hybrid DFT (HSE06) predicts that NaTlSrF6 (#163) has a theoretical band gap of 5.8 eV.

hybrid DFT (HSE06) gives Zn2Ge5N8 (#31) a theoretical band gap of 3.0 eV.

rev-vdW-DF2 predicts that Zr3V2Se10 (#12) has a theoretical band gap of 0.0 eV.

hybrid DFT (HSE06) gives Sc2TiC2 (#15) a theoretical band gap of 0.0 eV.

HLE17 gives the (100) surface of Ti3PdAl2 (Cmmm) (7.6 Å film) a theoretical band gap of 0.0 eV.

TPSSh predicts that LiNbO3-type zinc metagermanate (#161) (at 1.5 gigapascals) has a theoretical band gap of 3.0 eV.

WC predicts that Ni3Pd6Sn2Bi (P3m1) has a theoretical band gap of 0.0 eV.

DFT (r2SCAN) gives NbMoB2 (#38) a theoretical band gap of 0.0 eV.

hybrid DFT (HSE06) predicts that a statistically disordered mixed crystal of CuInxSc1−xO2 (x = 0.733) (#166) has a theoretical band gap of 2.2 eV.

DFT (PBEsol) predicts that KSrHgBi (#216) has a theoretical band gap of 0.7 eV.

DFT (r2SCAN) gives clinokurchatovite CaMgB2O5 a theoretical band gap of 6.2 eV.

DFT (r2SCAN) predicts that a (110) slab of V3Al (#123) (6.5-Å-thick slab) has a theoretical band gap of 0.0 eV. Experiment gives bulk V3Al (phase not stated) a band gap of 0 eV (a metal, no gap).

hybrid DFT (HSE06) predicts that MgSiAsP (#9) has a theoretical band gap of 1.9 eV.

hybrid DFT (HSE06) gives Na4Ce3InS8 (#166) a theoretical band gap of 1.5 eV.

r2SCAN+U predicts that ZrWO5 (#85) has a theoretical band gap of 3.0 eV.

hybrid DFT (HSE06) gives Cs(HF)(H2PO4) (Pbca) a theoretical band gap of 7.5 eV.

hybrid DFT (HSE06) gives Rb3Ca4F12 (#204) a theoretical band gap of 0.0 eV.

hybrid DFT (HSE06) predicts that BaBr2·2H2O (#15) has a theoretical band gap of 5.7 eV.

DFT (LDA) predicts that SrMgPd2Cd (#119) has a theoretical band gap of 0.0 eV.

PBEsol+DMFT gives RbCrSe2 (R-3m) a theoretical band gap of 1.4 eV.

r2SCAN+D3(BJ) predicts that CdI2-type YbI2 (P-3m1) (remark: doubtful: two programs disagree under rVV10) has a theoretical band gap of 0.9 eV.

hybrid DFT (HSE06) gives LiBiO3 (lithium bismuthate) (#56) a theoretical band gap of 1.6 eV. Experiment gives it a band gap of 1.63 eV.